Calculated properties

formula	space group	functional	specific heat capacity at 300 K [J g⁻¹ K⁻¹]
WSeS	P-6m2	r²SCAN+rVV10	0.226
SnGe7Te8	R3m	r²SCAN+rVV10	0.240
InGa3O6 (indium gallium oxide)	P-1, triclinic	r²SCAN	0.448
ferric oxide	Ia-3, cubic	r²SCAN+U	0.612